First-principles data

With GGA-PBE, we obtain for SrAl₂SnO₆ [R32] a unit cell volume (hexagonal axes, Z = 3) of 323.1 Å³.
With GGA-PBE, we obtain for SmZn [Pm3̄m] a unit cell volume of 48.12 Å³ and a number of formula units Z of 1.
Calculations on FeMnNiPt [P4/mmm] with GGA-PBEsol yield a unit cell volume of 99.92 Å³, a number of atoms in the cell of 8 and a volume per atom of 12.49 Å³.
Calculations on Mg₂Sc₂Te₅ [C2/m] with r2SCAN+rVV10 yield a unit cell volume (Z = 2) of 512.8 Å³.
Calculations on TlCo₂Se₂ [I4/mmm] with GGA-PBEsol yield a unit cell volume of 188.7 Å³ and a number of atoms in the cell of 10.
With rev-vdW-DF2, we obtain for W₂S₃Se [R3m] a unit cell volume (hexagonal axes) of 334.9 Å³ and a number of formula units Z of 3.
Calculations on La₆Sb₃AsSe₂ [C2/m] with r2SCAN+rVV10 yield a unit cell volume of 758.6 Å³ and a number of atoms in the cell of 24.
With r2SCAN+D4, we obtain for Hg₃AsS₄Br [P6₃mc] a unit cell volume (Z = 2) of 455.4 Å³.
Calculations on Sr₅Cu₁₂HgSi₆Se₂₄ [C2] with r²SCAN yield a unit cell volume of 2288 Å³ and a number of formula units Z of 2.
Calculations on Mn₁₃Ge₂ [P1̄] with r²SCAN yield a unit cell volume of 222.0 Å³ and a number of atoms in the cell of 15.
Calculations on Si₂Sb₂Te₅Se [P1] with r2SCAN+D3(BJ) yield a unit cell volume (10 atoms) of 314.3 Å³.
Calculations on SiC [P6₃/mmc] with non-SCC DFTB (tight binding) yield a unit cell volume of 46.02 Å³ and a number of atoms in the cell of 4.
With GGA-PBEsol, we obtain for NaLi₂AgIn₂Ga₂S₈ [C2] a unit cell volume (Z = 2) of 722.5 Å³ and a volume per atom of 22.58 Å³.
Calculations on LaNi₂As₂ [Pnma] with r²SCAN yield a unit cell volume of 357.2 Å³, a number of formula units Z of 4 and a volume per atom of 17.86 Å³.
With r2SCAN+U, we obtain for NaMnO2 [P21/c] a unit cell volume of 85.12 Å³ and a number of atoms in the cell of 8.
Calculations on OsSb₂ [Pnnm] with GGA-PBEsol yield a unit cell volume of 127.6 Å³, a number of atoms in the cell of 6 and a volume per atom of 21.27 Å³.